formula	space group	system	functional	remark	result
monoclinic gallium oxide	-	N at the O position complexed with Li at the Ga position	r²SCAN	Li_Ga–N_O(+5) has rearranged away from the named sites; the host may rearrange around Li_Ga–N_O(+5); Li_Ga–N_O(+5) may not be converged	E_bind (positive if bound) for Li_Ga^+1 + N_O^+4 -> (Li_Ga-N_O)^+5 3.37 eV
ferroelectric orthorhombic hafnium oxide	-	vacant Hf site complexed with Ti at the Hf position	PBE0	the host may rearrange around Ti_Hf–v_Hf(-1); Ti_Hf–v_Hf can rearrange into a lower defect; the host may rearrange around v_Hf(-1); v_Hf can rearrange into a lower defect	E_bind (positive if bound) for Ti_Hf^0 + Vac_Hf^-1 -> (Ti_Hf-Vac_Hf)^-1 0.47 eV
wurtzite ZnO	P63mc	Na on Zn's site next to interstitial Li	HSE06	a level of Na_Zn may be missing	E_bind (positive if bound) for EF at the VBM 0.66 eV; E_bind (positive if bound) for EF at midgap 0.66 eV; E_bind (positive if bound) for EF at the CBM 0.66 eV; E_bind (positive if bound) for neutral defects 3.19 eV
hafnon (hafnium silicate)	-	P at the Si position complexed with N at the O position	HSE06	N_O–P_Si(-4) has rearranged away from the named sites; some electrons of N_O–P_Si(-4) may be the host's own; some electrons of P_Si(-5) may be the host's own; P_Si(-5) may not be converged	E_bind (positive if bound) for EF at the CBM -1.27 eV
2H-aluminum nitride	-	vacant Al site complexed with Ca at the Al position	HSE06	Ca_Al–v_Al(+1) can rearrange into a lower defect; the host may rearrange around Ca_Al–v_Al(+1); Ca_Al–v_Al can rearrange into a lower defect; v_Al can rearrange into a lower defect	E_bind (positive if bound) for Ca_Al^0 + Vac_Al^+1 -> (Ca_Al-Vac_Al)^+1 1.84 eV
bixbyite In2O3	Ia-3	Si on In's site next to a vacancy of In	HSE06	the host may rearrange around Si_In–v_In(+3); v_In(+2) can rearrange into a lower defect; the host may rearrange around v_In(+2)	E_bind (positive if bound) for Fermi level at the host's own trapped hole's level 0.83 eV
diamond cubic Si	Fd-3m	Sn on Si's site next to a vacancy of Si	r²SCAN	-	E_bind (positive if bound) for Sn_Si^0 + Vac_Si^+1 -> (Sn_Si-Vac_Si)^+1 1.36 eV; E_bind (positive if bound) for Sn_Si^0 + Vac_Si^0 -> (Sn_Si-Vac_Si)^0 1.31 eV; E_bind (positive if bound) for Sn_Si^0 + Vac_Si^-1 -> (Sn_Si-Vac_Si)^-1 1.29 eV
beta-silicon nitride	-	vacant N site complexed with Al at the Si position	r²SCAN	-	E_bind (positive if bound) for Al_Si^-1 + Vac_N^+3 -> (Al_Si-Vac_N)^+2 2.20 eV; E_bind (positive if bound) for Al_Si^-1 + Vac_N^+1 -> (Al_Si-Vac_N)^0 1.38 eV; E_bind (positive if bound) for Al_Si^-1 + Vac_N^0 -> (Al_Si-Vac_N)^-1 0.68 eV; E_bind (positive if bound) for Al_Si^-1 + Vac_N^-1 -> (Al_Si-Vac_N)^-2 -0.25 eV
zincblende boron nitride	-	vacant B site complexed with C at the N position	PBE0	C_N–v_B can rearrange into a lower defect	E_bind (positive if bound) for C_N^0 + Vac_B^0 -> (C_N-Vac_B)^0 2.14 eV; E_bind (positive if bound) for C_N^-1 + Vac_B^0 -> (C_N-Vac_B)^-1 1.06 eV; E_bind (positive if bound) for C_N^-1 + Vac_B^-1 -> (C_N-Vac_B)^-2 0.62 eV
α-quartz silica	-	Zr at the Si position complexed with C at the Si position	HSE06	-	E_bind (positive if bound) for C_Si^+1 + Zr_Si^0 -> (C_Si-Zr_Si)^+1 1.02 eV; E_bind (positive if bound) for C_Si^0 + Zr_Si^0 -> (C_Si-Zr_Si)^0 0.66 eV; E_bind (positive if bound) for C_Si^0 + Zr_Si^-1 -> (C_Si-Zr_Si)^-1 1.73 eV
rocksalt magnesium oxide	-	vacant O site complexed with Sc at the Mg position	HSE06	-	E_bind (positive if bound) for EF at the VBM -1.28 eV; E_bind (positive if bound) for EF at midgap -0.52 eV; E_bind (positive if bound) for EF at the CBM 0.54 eV; E_bind (positive if bound) for neutral defects 0.54 eV
2H-tungsten disulfide	-	vacant W site complexed with Re at the W position	r²SCAN	the donor level of Re_W is probably too deep	E_bind (positive if bound) for Re_W^+1 + Vac_W^-1 -> (Re_W-Vac_W)^0 0.51 eV; E_bind (positive if bound) for Re_W^+1 + Vac_W^-2 -> (Re_W-Vac_W)^-1 1.14 eV; E_bind (positive if bound) for Re_W^0 + Vac_W^-2 -> (Re_W-Vac_W)^-2 1.29 eV
romarchite (tin monoxide)	-	K at the Sn position complexed with F at the O position	r²SCAN	-	E_bind (positive if bound) for F_O^+1 + K_Sn^-1 -> (F_O-K_Sn)^0 0.57 eV
wurtzite gallium nitride	P63mc	F at the N position complexed with Cd at the Ga position	HSE06	-	E_bind (positive if bound) for Cd_Ga^-1 + F_N^+2 -> (Cd_Ga-F_N)^+1 1.58 eV; E_bind (positive if bound) for Cd_Ga^-1 + F_N^0 -> (Cd_Ga-F_N)^-1 0.79 eV
IGZO (InGaZnO4)	P2/m	W at the In position complexed with Mg at the Zn position, ordered alloy	HSE06	-	E_bind (positive if bound) for EF at the CBM 0.01 eV; E_bind (positive if bound) for neutral defects 0.01 eV
hexagonal lanthanum oxide	-	vacant La site complexed with Hf at the La position	HSE06	a level of Hf_La(0) may be missing; the host may rearrange around v_La(0)	E_bind (positive if bound) for neutral defects 4.73 eV
C-type scandium oxide	-	N at the O position complexed with Al at the Sc position	HSE06	the host may rearrange around Al_Sc–N_O(+3)	E_bind (positive if bound) for Al_Sc^0 + N_O^+3 -> (Al_Sc-N_O)^+3 0.96 eV
carbon (C)	Fd-3m	C self-interstitial complexed with a substitutional Mg impurity	HSE06	Mg_C–C_i(+2) has rearranged away from the named sites	E_bind (positive if bound) for Mg_C^+1 + C_i^+1 -> (Mg_C-C_i)^+2 7.85 eV
ordered Hf0.5Zr0.5O2	Pc	W at the Hf position complexed with Sc at the Hf position, ordered alloy	r²SCAN	-	E_bind (positive if bound) for Sc_Hf^0 + W_Hf^+2 -> (Sc_Hf-W_Hf)^+2 0.16 eV; E_bind (positive if bound) for Sc_Hf^-1 + W_Hf^+2 -> (Sc_Hf-W_Hf)^+1 0.41 eV; E_bind (positive if bound) for Sc_Hf^-1 + W_Hf^+1 -> (Sc_Hf-W_Hf)^0 0.22 eV; E_bind (positive if bound) for Sc_Hf^-1 + W_Hf^0 -> (Sc_Hf-W_Hf)^-1 0.03 eV; E_bind (positive if bound) for Sc_Hf^-1 + W_Hf^-1 -> (Sc_Hf-W_Hf)^-2 -0.07 eV
zincblende Si0.5Ge0.5	-	vacant Si site complexed with Sn at the Ge position, ordered alloy	HSE06	Sn_Ge(0) can rearrange into a lower defect	E_bind (positive if bound) for Sn_Ge^0 + Vac_Si^+1 -> (Sn_Ge-Vac_Si)^+1 0.87 eV; E_bind (positive if bound) for Sn_Ge^0 + Vac_Si^0 -> (Sn_Ge-Vac_Si)^0 0.90 eV; E_bind (positive if bound) for Sn_Ge^0 + Vac_Si^-1 -> (Sn_Ge-Vac_Si)^-1 0.85 eV; E_bind (positive if bound) for Sn_Ge^0 + Vac_Si^-2 -> (Sn_Ge-Vac_Si)^-2 1.05 eV
4H-silicon carbide	P63mc	N at an interstitial site complexed with C on the Si site	r²SCAN	C_Si–N_i(+2) can rearrange into a lower defect; the host may rearrange around C_Si–N_i(+2); C_Si–N_i can rearrange into a lower defect; N_i can rearrange into a lower defect	E_bind (positive if bound) for C_Si^0 + N_i^+2 -> (C_Si-N_i)^+2 3.16 eV
α-quartz germanium dioxide	-	vacant O site complexed with a vacant Ge site	r²SCAN	the host may rearrange around v_Ge–v_O(-4); v_Ge–v_O(-4) may not be converged; v_Ge–v_O can rearrange into a lower defect; v_Ge(-4) may not be converged; v_Ge can rearrange into a lower defect	E_bind (positive if bound) for Vac_Ge^-4 + Vac_O^0 -> (Vac_Ge-Vac_O)^-4 1.47 eV
disilicon dinitride oxide (Si2N2O)	Cmc21	H at an interstitial site complexed with F at the O position	PBE0	the host may rearrange around F_O–H_i(0)	E_bind (positive if bound) for F_O^+1 + H_i^-1 -> (F_O-H_i)^0 2.87 eV
α-Al2O3	R-3c	Ca on Al's site next to N on O's site	HSE06	Ca_Al–N_O(+5) may not be converged; N_O(+4) may not be converged	E_bind (positive if bound) for EF at the VBM 1.98 eV
zinc-blende InP	F-43m	N on P's site next to Sn on In's site	HSE06	-	E_bind (positive if bound) for EF at the VBM -0.13 eV; E_bind (positive if bound) for EF at midgap -0.13 eV; E_bind (positive if bound) for EF at the CBM -0.07 eV; E_bind (positive if bound) for neutral defects -0.07 eV
calcium fluoride (CaF2)	Fm-3m	Na at the Ca position complexed with La at the Ca position	PBE0	-	E_bind (positive if bound) for La_Ca^+1 + Na_Ca^0 -> (La_Ca-Na_Ca)^+1 0.21 eV; E_bind (positive if bound) for La_Ca^+1 + Na_Ca^-1 -> (La_Ca-Na_Ca)^0 0.60 eV; E_bind (positive if bound) for La_Ca^0 + Na_Ca^-1 -> (La_Ca-Na_Ca)^-1 0.10 eV
anatase (titanium dioxide)	-	N at the O position complexed with Mg at the Ti position	HSE06	Mg_Ti–N_O(+5) has rearranged away from the named sites; Mg_Ti–N_O(+5) may not be converged; the host may rearrange around Mg_Ti(+2); the host may rearrange around N_O(+7); N_O(+7) may not be converged	E_bind (positive if bound) for Fermi level at the host's own trapped hole's level 1.13 eV
zincblende gallium arsenide	-	Te at the As position complexed with O at the As position	HSE06	-	E_bind (positive if bound) for O_As^+1 + Te_As^+1 -> (O_As-Te_As)^+2 -0.14 eV
rutile tin dioxide	-	N at the O position complexed with N at the O position	HSE06	N_O(+5) can rearrange into a lower defect; N_O(+5) may not be converged; the host may rearrange around N_O(+5)	E_bind (positive if bound) for EF at the VBM -1.32 eV
zinc-blende GaSb	F-43m	Be on Ga's site next to Be on Ga's site	HSE06	-	E_bind (positive if bound) for EF at the VBM -0.26 eV; E_bind (positive if bound) for EF at midgap -0.26 eV; E_bind (positive if bound) for EF at the CBM -0.26 eV; E_bind (positive if bound) for neutral defects -0.26 eV
monoclinic zirconia	-	Sr at the Zr position complexed with Si at the Zr position	r²SCAN	the host may rearrange around Si_Zr–Sr_Zr(0); the host may rearrange around Sr_Zr(0); a level of Si_Zr–Sr_Zr may be missing	E_bind (positive if bound) for Si_Zr^0 + Sr_Zr^0 -> (Si_Zr-Sr_Zr)^0 1.62 eV